r²SCAN+U+rVV10 run on cubic Ag1 Br6 Fe1 Rb2 (Fm-3m) finished: nearest-neighbour bond length d(Fe–Br) = 2.55 Å, nearest-neighbour bond length d(Ag–Br) = 2.76 Å, nearest-neighbour bond length d(Rb–Br) = 3.76 Å
DFT (r2SCAN) run on KRu2O8 (C2/m) finished: nearest-neighbour bond length d(Ru–O) = 1.70 Å, nearest-neighbour bond length d(K–O) = 2.76 Å
r²SCAN+U run on tetragonal Ca1 Mg14 Ni1 O16 (P4/mmm) finished: nearest-neighbour bond length d(Mg–O) = 2.00 Å, nearest-neighbour bond length d(Ni–O) = 2.11 Å, nearest-neighbour bond length d(Ca–O) = 2.13 Å
DFT (r2SCAN) run on monoclinic B1 Hf4 Se5 (C2/m) finished: nearest-neighbour bond length d(Hf–B) = 2.40 Å, nearest-neighbour bond length d(Hf–Se) = 2.63 Å
r²SCAN+rVV10 run on orthorhombic Li1 Np2 Rb1 Se4 (Cmcm) finished: nearest-neighbour bond length d(Li–Se) = 2.49 Å, nearest-neighbour bond length d(Np–Se) = 2.92 Å, nearest-neighbour bond length d(Rb–Se) = 3.39 Å
DFT (r2SCAN) run on orthorhombic Mn2 Se4 Y1 (Cmcm) finished: nearest-neighbour bond length d(Mn–Se) = 2.54 Å, nearest-neighbour bond length d(Y–Se) = 2.83 Å
r²SCAN+rVV10 run on ReBr3 (R-3m) finished: nearest-neighbour bond length d(Re–Br) = 2.41 Å
r²SCAN+rVV10 run on orthorhombic Ag2 S3 Sb1 (Imm2) finished: nearest-neighbour bond length d(Sb–S) = 2.41 Å, nearest-neighbour bond length d(Ag–S) = 2.54 Å
DFT (r2SCAN) run on monoclinic Ag1 O6 Ru1 V1 (C2/c) finished: nearest-neighbour bond length d(V–O) = 1.84 Å, nearest-neighbour bond length d(Ru–O) = 1.91 Å, nearest-neighbour bond length d(Ag–O) = 2.17 Å
DFT (r2SCAN) run on CrRu (Cmmm) finished: NN Cr–Cr separation = 2.42 Å, nearest-neighbour bond length d(Cr–Ru) = 2.59 Å
r²SCAN+rVV10 run on triclinic C14H12ClIN2O4 (P-1) finished: nearest-neighbour bond length d(C–H) = 1.08 Å, nearest-neighbour bond length d(C–O) = 1.21 Å, nearest-neighbour bond length d(C–N) = 1.33 Å, NN N–N separation = 1.34 Å, NN C–C separation = 1.39 Å, nearest-neighbour bond length d(C–Cl) = 1.73 Å
DFT (r2SCAN) run on rhombohedral Ca2 La3 O14 Sb3 (R-3m) finished: nearest-neighbour bond length d(Sb–O) = 1.95 Å, nearest-neighbour bond length d(Ca–O) = 2.22 Å, nearest-neighbour bond length d(La–O) = 2.35 Å